Simulation summary

| crystal | space group | method | result |
|---|---|---|---|
| BaCePt₂As₂ | P3̄m1, #164 | r²SCAN | orbital-resolved DOS at E_F for Ba 5d (eV⁻¹ per Ba atom) 0.14; orbital-resolved DOS at E_F for Ce 5d (eV⁻¹ per Ce atom) 0.19; orbital-resolved DOS at E_F for Ce 4f (eV⁻¹ per Ce atom) 3.63; orbital-resolved DOS at E_F for Pt 5d (eV⁻¹ per Pt atom) 0.16; orbital-resolved DOS at E_F for As 4s (eV⁻¹ per As atom) 0.012; orbital-resolved DOS at E_F for As 4p (eV⁻¹ per As atom) 0.25 |
| Y3Pt7Ag2 | R-3m | r²SCAN | orbital-resolved DOS at E_F for Y 4d (eV⁻¹ per Y atom) 0.54; orbital-resolved DOS at E_F for Pt 5d (eV⁻¹ per Pt atom) 0.48; orbital-resolved DOS at E_F for Ag 4d (eV⁻¹ per Ag atom) 0.071 |
| Nb3Cu3C | Fd-3m | r²SCAN | orbital-resolved DOS at E_F for Nb 4d (eV⁻¹ per Nb atom) 0.75; orbital-resolved DOS at E_F for Cu 3d (eV⁻¹ per Cu atom) 0.14; orbital-resolved DOS at E_F for C 2p (eV⁻¹ per C atom) 0.091 |
| Ca₂Cu₁₅Ag₂ | R3̄m, #166 | r²SCAN | orbital-resolved DOS at E_F for Ca 3d (eV⁻¹ per Ca atom) 0.28; orbital-resolved DOS at E_F for Cu 3d (eV⁻¹ per Cu atom) 0.091; orbital-resolved DOS at E_F for Ag 4d (eV⁻¹ per Ag atom) 0.039 |
| Hg₂NiPoO₆ | R3̄, #148 | r2SCAN+U | orbital-resolved DOS at E_F for Hg 5d (eV⁻¹ per Hg atom) 0.007; orbital-resolved DOS at E_F for Ni 3d (eV⁻¹ per Ni atom) 0.023; orbital-resolved DOS at E_F for Po 6p (eV⁻¹ per Po atom) 0.00; orbital-resolved DOS at E_F for O 2p (eV⁻¹ per O atom) 0.026 |
| BaPd₂Ga₂ | P2₁/c, #14 | r²SCAN | orbital-resolved DOS at E_F for Ba 5d (eV⁻¹ per Ba atom) 0.46; orbital-resolved DOS at E_F for Pd 4d (eV⁻¹ per Pd atom) 0.17; orbital-resolved DOS at E_F for Ga 4s (eV⁻¹ per Ga atom) 0.051; orbital-resolved DOS at E_F for Ga 4p (eV⁻¹ per Ga atom) 0.49 |
| Sc₄MgZr | C2/m, #12 | r²SCAN | orbital-resolved DOS at E_F for Sc 3d (eV⁻¹ per Sc atom) 1.07; orbital-resolved DOS at E_F for Zr 4d (eV⁻¹ per Zr atom) 0.77 |
| Ca₃Ga₂Sn₂ | C2/m, #12 | r²SCAN | orbital-resolved DOS at E_F for Ca 3d (eV⁻¹ per Ca atom) 0.26; orbital-resolved DOS at E_F for Ga 4s (eV⁻¹ per Ga atom) 0.016; orbital-resolved DOS at E_F for Ga 4p (eV⁻¹ per Ga atom) 0.29; orbital-resolved DOS at E_F for Sn 5s (eV⁻¹ per Sn atom) 0.020; orbital-resolved DOS at E_F for Sn 5p (eV⁻¹ per Sn atom) 0.29 |
| NdMgGa | P6̄2m, #189 | r²SCAN | orbital-resolved DOS at E_F for Nd 5d (eV⁻¹ per Nd atom) 0.21; orbital-resolved DOS at E_F for Ga 4s (eV⁻¹ per Ga atom) 0.002; orbital-resolved DOS at E_F for Ga 4p (eV⁻¹ per Ga atom) 0.087 |
| RhIr₆Pt | P4/mmm, #123 | r²SCAN | orbital-resolved DOS at E_F for Rh 4d (eV⁻¹ per Rh atom) 0.94; orbital-resolved DOS at E_F for Ir 5d (eV⁻¹ per Ir atom) 1.11; orbital-resolved DOS at E_F for Pt 5d (eV⁻¹ per Pt atom) 0.74 |
| CaPtCu | Imma | r²SCAN | orbital-resolved DOS at E_F for Ca 3d (eV⁻¹ per Ca atom) 0.18; orbital-resolved DOS at E_F for Pt 5d (eV⁻¹ per Pt atom) 0.12; orbital-resolved DOS at E_F for Cu 3d (eV⁻¹ per Cu atom) 0.066 |
| La₂Ag₃Al | Cm, #8 | r²SCAN | orbital-resolved DOS at E_F for La 5d (eV⁻¹ per La atom) 1.01; orbital-resolved DOS at E_F for La 4f (eV⁻¹ per La atom) 0.11; orbital-resolved DOS at E_F for Ag 4d (eV⁻¹ per Ag atom) 0.051; orbital-resolved DOS at E_F for Al 3p (eV⁻¹ per Al atom) 0.59 |
| BaBiO₃ | C2/m, #12 | r²SCAN | orbital-resolved DOS at E_F for Ba 5d (eV⁻¹ per Ba atom) 0.014; orbital-resolved DOS at E_F for Bi 6s (eV⁻¹ per Bi atom) 0.14; orbital-resolved DOS at E_F for Bi 6p (eV⁻¹ per Bi atom) 0.087; orbital-resolved DOS at E_F for O 2p (eV⁻¹ per O atom) 0.15 |
| Li2Ta3N5 | C2/m | r²SCAN | orbital-resolved DOS at E_F for Ta 5d (eV⁻¹ per Ta atom) 0.35; orbital-resolved DOS at E_F for N 2p (eV⁻¹ per N atom) 0.077 |
| Zr₃MoMn₈ | P1, #1 | r²SCAN | orbital-resolved DOS at E_F for Zr 4d (eV⁻¹ per Zr atom) 0.89; orbital-resolved DOS at E_F for Mo 4d (eV⁻¹ per Mo atom) 1.31; orbital-resolved DOS at E_F for Mn 3d (eV⁻¹ per Mn atom) 0.59 |
| Pd₃Sn₂Ge | P2₁/m, #11 | r²SCAN | orbital-resolved DOS at E_F for Pd 4d (eV⁻¹ per Pd atom) 0.18; orbital-resolved DOS at E_F for Sn 5s (eV⁻¹ per Sn atom) 0.099; orbital-resolved DOS at E_F for Sn 5p (eV⁻¹ per Sn atom) 0.27; orbital-resolved DOS at E_F for Ge 4s (eV⁻¹ per Ge atom) 0.059; orbital-resolved DOS at E_F for Ge 4p (eV⁻¹ per Ge atom) 0.39 |